Computed values

At the PBEsol+U level, hexagonal ScAuO₂ in P6₃/mmc, no. 194 shows a lowest q = 0 optical phonon frequency ν_opt (minus sign if imaginary) of 46.61 1/cm, a mean electronic dielectric constant ε_∞ of 7.699, a direction-averaged n(0) of 2.775 and a birefringence (n_e − n_o) of -0.347.
According to optPBE-vdW, tetragonal MgLaAl₂ in P4/mmm, no. 123 has a lowest q = 0 optical phonon frequency ν_opt (minus sign if imaginary) of 83.60 1/cm.
According to PBEsol, Be3ZnSe4 in Amm2 has a lowest q = 0 optical phonon frequency ν_opt (minus sign if imaginary) of 70.52 1/cm.
According to PET-MAD-S 1.6 (machine-learned potential), orthorhombic Pb₂BiInS₅ in Cmc2₁, no. 36 (using the Ba₂BiInS₅ cell parameters) has a lowest q = 0 optical phonon frequency ν_opt (minus sign if imaginary) of -33.96 1/cm.
According to PET-OMat-S (machine-learned potential), tetragonal CrMoPd₈ in P4/m, no. 83 (using the CrMoNi₈ cell parameters) has a lowest q = 0 optical phonon frequency ν_opt (minus sign if imaginary) of 189.9 1/cm.
At the PET-OMat-S (machine-learned potential) level, GaAl5N3As3 in P3m1 shows a lowest q = 0 optical phonon frequency ν_opt (minus sign if imaginary) of 48.49 1/cm.
At the HSE06 level, monoclinic HgBr₃ in C2, no. 5 (remark: doubtful: it relaxed to a cell whose proportions differ from the given one's by over 8%) shows a lowest q = 0 optical phonon frequency ν_opt (minus sign if imaginary) of 14.00 1/cm.
At the r²SCAN level, In2Ga2BAs5 in I-4m2 shows a lowest q = 0 optical phonon frequency ν_opt (minus sign if imaginary) of 46.20 1/cm.